Computed values

NaFeO6Br (space group P312) was studied in LDA+U, where its lowest optical phonon at the zone centre (negative if imaginary) equals 180.1 cm⁻¹.
the NaCl-type PaN (110)/orthorhombic Rh₂O₃ (001) interface was studied in r2SCAN+rVV10, where its shortest distance across equals 2.12 Å and its interface dipole equals -2.94 eV.
Within optPBE-vdW, P substituting for C in Hf2ZnC (space group P63/mmc) (1 in 8) is found to have a density of states within about 0.4 eV of the Fermi level of 0.606 states/eV per atom.
Within rVV10, monoclinic SeOF₂ (space group P2₁/m, No. 11) is found to have a lowest optical phonon at the zone centre (negative if imaginary) of 58.24 cm⁻¹.
Within DFT (r2SCAN), orthorhombic GaPd₂Gd (space group Pnma, No. 62) is found to have a states at the Fermi level per eV per atom of its element (Gd 5d) of 0.66, a states at the Fermi level per eV per atom of its element (Gd 4f) of 0.042, a states at the Fermi level per eV per atom of its element (Pd 4d) of 0.20, a states at the Fermi level per eV per atom of its element (Ga 4s) of 0.062 and a states at the Fermi level per eV per atom of its element (Ga 4p) of 0.60.
K2CN4O5 (space group P21/c) was studied in DFT (r2SCAN), where its calculated band gap equals 3.17 eV.
Within DFT (r2SCAN), trigonal Zn₂IrHf₃ (space group P3̄m1, No. 164) is found to have a resistivity times mean free path along worst axis of 21.9 ×10⁻¹⁶ Ω m².
Within DFT (r2SCAN), GaSbF6 (space group C2/m) is found to have an electrons per atom (filled shells, Ga 4s) of 0.4, a band centre from the valence band top (filled shells, Ga 4s) of -7.24 eV, an electrons per atom (filled shells, Ga 4p) of 0.6, a band centre from the valence band top (filled shells, Ga 4p) of -5.09 eV, an electrons per atom (filled shells, Sb 5s) of 1.8 and a band centre from the valence band top (filled shells, Sb 5s) of -5.36 eV.
triclinic RuGa₅O₄ (space group P1, No. 1) was studied in DFT (r2SCAN), where its calculated band gap equals 0.00 eV.
The F self-interstitial in α-AlF₃ was studied in hybrid DFT (HSE06), where its zero phonon line (electron capture at charge 0) equals 6.00 eV, its relaxation energy (electron capture at charge 0) equals 2.59 eV, its mean phonon energy (electron capture at charge 0) equals 51 meV, its lower bound on the Huang Rhys factor (electron capture at charge 0) equals 50.3, its classical barrier to nonradiative capture (electron capture at charge 0) equals 1.13 eV and its emission peak if radiative (electron capture at charge 0) equals 3.42 eV.
Within DFT (r2SCAN), hexagonal BiY₄N₃ (space group P6₃/mmc, No. 194) is found to have a resistivity times mean free path along worst axis of 82.8 ×10⁻¹⁶ Ω m².
Within DFT (r2SCAN), YMgPt4 (space group F-43m) is found to have a states at Fermi level with spin-orbit coupling of 0.46 per eV per atom and a cohesive energy with spin-orbit coupling of 5.35 eV/atom.
RbMn2Te4 (space group P2/m) was studied in DFT (r2SCAN) (remark: the magnetic order is undecided), where its net moment equals 1.01 μB/atom.
Within DFT (r2SCAN), LaY2Ni4Al2 (space group C2/m) is found to have a field gradient Vzz (La) of -9.45 ×10²¹ V/m², a field gradient's asymmetry (La) of 0.30, a quadrupole coupling size (La) of 47.1 MHz, a highest NQR line (La) of 10.0 MHz, a field gradient Vzz (Y) of 4.76 ×10²¹ V/m² and a field gradient's asymmetry (Y) of 0.69.
Within r2SCAN+rVV10, monoclinic Ba₆As₂NBr₃ (space group C2/m, No. 12) is found to have a quadrupole coupling size (N) of 0.239 MHz and a highest NQR line (N) of 0.209 MHz.
the orthorhombic NiGe (001)/tetragonal Ba₂HfS₄ (001) interface was studied in r2SCAN+rVV10 (remark: this method failed a lab check: work of separation), where its work of separation equals 0.72 J/m².
monoclinic GdK₃F₆ (space group P2₁/c, No. 14) was studied in hybrid DFT (HSE06), where its calculated band gap equals 8.22 eV.
Within r2SCAN shifted to the HSE06 gap, YGaO3 (space group C2/c) is found to have a refractive index at long wavelengths of 1.84, an electronic permittivity of 3.37, a refractive index at 589 nm of 1.86, a birefringence at long wavelengths of 0.052, a birefringence at 589 nm of 0.055 and a Abbe number of 46.
Ag3Au3Ge10P12 (space group R3m) (temperature: 300) was studied in r2SCAN+rVV10, where its lattice thermal conductivity along c at 300 K by the Boltzmann equation in r2SCAN equals 0.70 W/(m K).
Within DFT (LDA), orthorhombic ordered In₀.₂₅Al₀.₇₅P (space group Amm2, No. 38) (at a pressure of 3 GPa) is found to have a volume of 20.4 Å³/atom.
Within r2SCAN+rVV10, the orthorhombic PbCsBr₃ (1 0 0) surface (space group Pnma, No. 62) is found to have a surface energy of 0.24 J/m2.
tetragonal Ni₂MoV (space group P4/mmm, No. 123) was studied in DFT (r2SCAN) (remark: metallic, and in good metals electrons carry most of the heat), where its bulk over shear modulus equals 2.42, its longitudinal sound speed equals 6.45 km/s, its transverse sound speed equals 3.33 km/s, its mean sound speed equals 3.73 km/s, its Debye temperature equals 482 K and its minimum lattice thermal conductivity equals 1.4 W/(m K).
Within hybrid DFT (HSE06), Pd7SnP2Te2 (space group I4/mmm) is found to have a calculated band gap with spin-orbit coupling of 0.00 eV.
monoclinic Sr₂BaTeO₆ (space group P2₁/c, No. 14) was studied in DFT (r2SCAN), where its field gradient Vzz (Ba) equals -13.8 ×10²¹ V/m², its field gradient's asymmetry (Ba) equals 0.35, its quadrupole coupling size (Ba) equals 78.5 MHz, its highest NQR line (Ba) equals 40.0 MHz, its field gradient Vzz (Sr) equals -6.42 ×10²¹ V/m² and its field gradient's asymmetry (Sr) equals 0.89.
Within r2SCAN+D3(BJ), a sheet of HfSnS2Te2 (space group P2/m) (1 layer) is found to have an energy of formation of -0.72 eV/atom.
Within hybrid DFT (HSE06), Zn on Al's site next to a vacancy of Al in alpha-Al2O3 (space group R-3c) (remark: Zn_Al–v_Al(-4) may not be converged; Zn_Al–v_Al can rearrange into a lower defect; v_Al can rearrange into a lower defect) is found to have a binding energy (positive if they attract) (Zn_Al(-1) + v_Al(-3) → Zn_Al–v_Al(-4)) of -1.08 eV.
hexagonal Ni₂SrSi (space group P6₃/mmc, No. 194) was studied in DFT (r2SCAN), where its interband ε2 (0.5 eV) equals 5.6, its interband ε2 (0.75 eV) equals 3.4, its interband ε2 (1 eV) equals 4.4, its interband ε2 (1.25 eV) equals 9.2, its interband ε2 (1.5 eV) equals 13 and its interband ε2 (2 eV) equals 10.
Within DFT (r2SCAN), Zr3Ir2In3 (space group P-62m) is found to have a volume of 20.2 Å³/atom.
Within DFT (r2SCAN), the triclinic Ta₇Hf₉N₂₄ (1 1 1) surface (space group P1̄, No. 2) is found to have a surface energy of 1.23 J/m2.
Within DFT (r2SCAN), orthorhombic ordered Zr₀.₂₅Ti₀.₇₅N (space group Cmmm, No. 65) is found to have a phonon-limited resistivity at 300 K of 21.0 μΩ cm.
Electrons in β-BiB3O6 (space group P21/c) was studied in HSE06+SOC (remark: The electrons are so heavy that they may hop rather than move in bands, which the calculation assumes), where its highest power factor over relaxation time (300 K) equals 4.9 ×10¹⁰ W/(m K² s), its highest power factor over relaxation time (600 K) equals 3.7 ×10¹⁰ W/(m K² s) and its highest power factor over relaxation time (900 K) equals 2.9 ×10¹⁰ W/(m K² s).
Within r2SCAN+U, rhombohedral Mn₃TeO₆ (space group R3̄, No. 148) is found to have a net moment of 0.00 μB/atom.